Crystal & Symmetry & System & Method & Result & experiment \\
\hline
NbMoSi4 & P4/mmm, tetragonal & - & DFT-PBEsol & elastic tensor component C33 458.6 GPa; elastic tensor component C44 201.4 GPa; free-carrier plasma energy averaged over all directions 3.641 eV; intraband plasma frequency ω_p (E ∥ ab) 4.156 eV; c-axis unscreened plasma energy 2.288 eV; orientationally averaged ρλ figure of merit 21.93 10⁻¹⁶ Ω m² & - \\
Ni4BPb & P4/mmm, tetragonal & - & DFT-PBEsol & elastic tensor component C33 250.6 GPa; elastic tensor component C44 33.26 GPa; ν (Hill average) 0.364; aggregate compressional wave velocity V_P 4.752 km s⁻¹; isotropic aggregate V_S 2.198 km s⁻¹; θ_D from the mean sound velocity 316.1 K & - \\
ordered Sn0.2Si0.8 & I4_1/amd, tetragonal & at the lattice parameters of GeSi4 & DFT (r2SCAN) & elastic tensor component C33 173.3 GPa; elastic tensor component C44 66.07 GPa; ν (Hill average) 0.304; aggregate compressional wave velocity V_P 7.246 km s⁻¹; isotropic aggregate V_S 3.846 km s⁻¹; θ_D from the mean sound velocity 466.7 K & - \\
Sr3Ta2ZrO9 & P-3m1, trigonal & - & hybrid DFT (HSE06) & elastic tensor component C33 266.1 GPa; elastic tensor component C44 116.0 GPa; ν (Hill average) 0.309; aggregate compressional wave velocity V_P 6.494 km s⁻¹; isotropic aggregate V_S 3.415 km s⁻¹; θ_D from the mean sound velocity 478.6 K & - \\
CaTiSiO5 & C2/c & - & HSEsol & elastic tensor component C33 268 GPa; elastic tensor component C44 57.1 GPa; elastic tensor component C66 75.8 GPa & - \\
MnWC2 & P63/mmc & - & DFT-PBEsol & elastic tensor component C33 871.1 GPa; elastic tensor component C44 299.8 GPa; ν (Hill average) 0.205; aggregate compressional wave velocity V_P 7.950 km s⁻¹; isotropic aggregate V_S 4.845 km s⁻¹; θ_D from the mean sound velocity 761.6 K & - \\
fcc Ca & Fm-3m & - & r2SCAN0 & elastic tensor component C33 24.2 GPa; elastic tensor component C44 20.0 GPa; elastic tensor component C66 20.0 GPa & C44 14 GPa (single crystal) \\